DFT results

| Compound | Space group | Theory | Remark | Result |
|---|---|---|---|---|
| monoclinic Zn2AlO2(AsO4) | P2_1/m, No. 11 | r2SCAN+rVV10 | - | cell volume V (40 atoms) 412.4 Å³ |
| H4CoO2Cl2 | Immm | AM05 | doubtful: the cell's symmetry or starting geometry may have kept it from a lower structure | unit cell volume (Z = 2) 227.0 Å³ |
| SrPt2Al3 | C2/m | r²SCAN | - | conventional cell volume (Z = 6) 685.8 Å³; volume per atom 19.05 Å³ |
| cubic thorium(IV) phosphide (Th3P4) | I-43d, No. 220 | r²SCAN | - | unit cell volume 652.7 Å³; number of atoms in the cell 28 |
| monoclinic CsYGeSe3 | P2_1/m, No. 11 | r2SCAN+rVV10 | - | cell volume 386.6 Å³; number of formula units Z 2 |
| trigonal Ga3AlAsSb3 | P3m1, No. 156 | GGA-PBE | - | cell volume V 228.1 Å³; number of atoms in the cell 8 |
| monoclinic FeTcI6 | Pm, No. 6 | r2SCAN+rVV10 | - | volume of the unit cell 585.4 Å³; number of atoms in the cell 16 |
| α-MoB2 | P6/mmm | r²SCAN | - | volume of the conventional unit cell (Z = 1) 26.20 Å³ |
| theta-CuGa2 | - | r²SCAN | - | unit cell volume (Z = 1) 45.54 Å³ |
| tetragonal BaAg9Zn2 | I4_1/amd, No. 141 | r²SCAN | - | cell volume (Z = 4) 936.5 Å³ |
| tetragonal BaWS4 | I4_1/a, No. 88 | GGA-PBEsol | - | unit cell volume (Z = 4) 659.1 Å³; volume per atom 27.46 Å³ |
| rhombohedral HgGa4Bi4Te | R3m, No. 160 | HISS | - | conventional cell volume (hexagonal axes) 958.3 Å³; number of atoms in the cell 30; volume per atom 31.94 Å³ |
| As2S3 | R-3c | MACE-MPA-0 (machine-learned potential) | - | cell volume (hexagonal axes) 760.4 Å³; number of atoms in the cell 30 |
| C2H12F6N2Si | C2/c | rVV10 | - | cell volume 854.0 Å³; number of formula units Z 4 |
| monoclinic Hf2Sn2S7Te | Cm, No. 8 | rev-vdW-DF2 | - | cell volume V 592.2 Å³; number of atoms in the cell 24; volume per atom 24.67 Å³ |
| monoclinic Mg2Hg2S2SeTe | Cm, No. 8 | r²SCAN | - | volume of the unit cell 440.7 Å³; number of formula units Z 2 |
| Zr3Co3GeSi2 | P-6 | SevenNet-l3i5 (machine-learned potential) | - | unit cell volume (Z = 1) 135.5 Å³ |
| monoclinic HfPtTe4 | C2/m, No. 12 | PBE+D3(BJ) | - | unit cell volume 328.3 Å³; number of formula units Z 2; volume per atom 27.36 Å³ |
| hexagonal PtNi7 | P-6m2, No. 187 | EAM (force field) | - | volume of the unit cell (8 atoms) 88.96 Å³ |
| L10 iron palladium | P4/mmm, No. 123 | vdW-DF-cx | - | unit cell volume (2 atoms) 26.47 Å³ |
| GeSn4S5 | R-3m | r2SCAN+SOC | - | unit cell volume (hexagonal axes, 30 atoms) 704.5 Å³ |
| ZrTi2S | Pnma | r²SCAN | - | volume of the unit cell 262.2 Å³; number of atoms in the cell 16 |
| monoclinic CsAu(OH)2 | C2, No. 5 | r²SCAN | - | unit-cell volume (12 atoms) 239.3 Å³; volume per atom 19.94 Å³ |
| Ni3ZnN | Pm-3m | GGA-PBEsol | - | cell volume V 51.05 Å³; number of atoms in the cell 5 |
| tetragonal CuTaW2 | P4mm, No. 99 | SevenNet-0 (machine-learned potential) | - | volume of the conventional unit cell (Z = 1) 61.92 Å³ |
| rhombohedral KAgN2S6 | R3m, No. 160 | r²SCAN | - | conventional cell volume (hexagonal axes, Z = 3) 668.2 Å³ |
| tetragonal SnBi2S2Te2 | I-4m2, No. 119 | GGA-PBE | - | cell volume (Z = 2) 425.4 Å³ |
| antifluorite Mg2Sn | Fm-3m | GGA-PBEsol | - | cell volume V (12 atoms) 307.1 Å³ |
| monoclinic Mg3WO6 | P2_1/c, No. 14 | HSE | - | volume of the conventional unit cell 203.8 Å³; number of atoms in the cell 20 |
| cubic Sc6Al2CN | Fm-3m, No. 225 | r²SCAN | - | volume of the unit cell 705.6 Å³; number of formula units Z 4 |
| hexagonal SrAl2As2 | P6_3/mmc, No. 194 | r²SCAN | - | volume of the unit cell 247.8 Å³; number of atoms in the cell 10 |
| HfSSe | P3m1 | PET-OMAD-S+D3(BJ) (machine-learned potential) | - | unit cell volume 64.13 Å³; number of atoms in the cell 3; volume per atom 21.38 Å³ |